Calculated properties

- vanadium tungsten chloride VWCl₆ (P2/m, monoclinic): r²SCAN+U+rVV10 unit-cell volume 378.6 Å³, number of atoms in the cell 16
- HfTa₄Mo intermetallic (Amm2, orthorhombic): MACE-MPA-0 (machine-learned potential) volume of the unit cell 219.9 Å³, number of atoms in the cell 12
- niobium germanide Nb₅Ge₃ (I4/mcm, tetragonal): GGA-PBEsol unit cell volume 521.5 Å³, number of formula units Z 4
- Pb₁₁Bi intermetallic (Pmm2, orthorhombic): GGA-PBEsol unit cell volume (12 atoms) 357.5 Å³
- GeTe₅Zn₄ (P3m1, trigonal): r²SCAN+rVV10 volume of the unit cell (Z = 2) 559.2 Å³
- vanadium selenide VSe (P4/nmm, tetragonal): r²SCAN+rVV10 volume of the unit cell (Z = 2) 84.56 Å³
- ordered BeTe₀.₇₅Se₀.₂₅ (Amm2, orthorhombic): AM05 unit-cell volume 351.0 Å³, number of atoms in the cell 16
- manganese sulfide MnS (I4̄m2, tetragonal): DFT-LDA unit-cell volume 72.27 Å³, number of formula units Z 2
- aluminum tantalum oxide AlTaO₄ (P2/c, monoclinic): HSE volume of the unit cell 120.1 Å³, number of atoms in the cell 12
- strontium ruthenium nitride Sr₂RuN₂ (I4/mmm, tetragonal): DFT-LDA unit cell volume (10 atoms) 180.0 Å³
- VGa intermetallic (P2₁/m, monoclinic): SevenNet-0 (machine-learned potential) (remark: doubtful) unit cell volume 56.17 Å³, number of atoms in the cell 4, volume per atom 14.04 Å³
- strontium nickel niobium oxide SrNi₂Nb₂O₉ (Aea2, orthorhombic): PBE+U cell volume 834.4 Å³, number of formula units Z 4
- CuPS (Pmn2₁, orthorhombic): GGA-PBEsol unit cell volume (Z = 2) 93.07 Å³
- Ge₄Si (C2/m, monoclinic): SevenNet-0 (machine-learned potential) cell volume 456.4 Å³, number of formula units Z 4
- strontium tin titanium oxide Sr₂SnTiO₆ (Fm3̄m, cubic): PET-OMAD-S+D3(BJ) (machine-learned potential) volume of the conventional unit cell 493.0 Å³, number of atoms in the cell 40
- Ni8CuAu (C2/m): HSE (remark: doubtful: the cell isn't fully relaxed) cell volume V (20 atoms) 244.8 Å³
- O₃SZn₄ (P4̄3m, cubic): PBEsol+D3 volume of the conventional unit cell (8 atoms) 106.1 Å³
- SbSeSn₂Te₂ (Pm, monoclinic): r²SCAN+rVV10 cell volume 381.0 Å³, number of atoms in the cell 12
- As₂Cs₂Li₂Se₂W (P2/c, monoclinic): r²SCAN unit cell volume (18 atoms) 556.2 Å³
- Hg2SSe (P3m1): optB88-vdW volume of the conventional unit cell 229.3 Å³, number of atoms in the cell 8
- F₃PS (P3̄m1, trigonal): r²SCAN+D4 unit cell volume 214.7 Å³, number of atoms in the cell 10
- silver osmium fluoride Ag₆OsF₁₂ (R3̄, rhombohedral): r²SCAN unit-cell volume (hexagonal axes, Z = 3) 888.1 Å³, volume per atom 15.58 Å³
- barium titanium oxide Ba₆TiO₈ (Fm3̄m, cubic): GGA-PBEsol cell volume 1175 Å³, number of atoms in the cell 60, volume per atom 19.58 Å³
- BGaN₃Y (Cmcm, orthorhombic): rev-vdW-DF2 cell volume (24 atoms) 274.7 Å³
- HfO₆SrTaTl (R3, rhombohedral): r²SCAN conventional cell volume (hexagonal axes) 407.7 Å³, number of atoms in the cell 30, volume per atom 13.59 Å³
- rutile O₂Ti (P4₂/mnm, tetragonal): HSE unit cell volume 61.91 Å³, number of atoms in the cell 6
- Hf₃TiIn intermetallic (Imm2, orthorhombic): DFT-LDA unit cell volume 197.7 Å³, number of formula units Z 2, volume per atom 19.77 Å³
- zirconium boride Zr₂B (R3m, rhombohedral): GGA-PBEsol cell volume V (hexagonal axes) 297.1 Å³, number of formula units Z 6, volume per atom 16.51 Å³
- FeCoPd₂ intermetallic (Pmmm, orthorhombic): PET-OMat-S (machine-learned potential) volume of the conventional unit cell 54.23 Å³, number of formula units Z 1
- LiSc₂Pt₂ intermetallic (Immm, orthorhombic): r²SCAN unit cell volume 176.8 Å³, number of formula units Z 2
- PdCo (R-3m): PET-OMat-S (machine-learned potential) (remark: not the ground state) unit cell volume (hexagonal axes, 6 atoms) 80.17 Å³
- LiLaPtSn intermetallic (F4̄3m, cubic): GGA-PBE unit cell volume (16 atoms) 339.2 Å³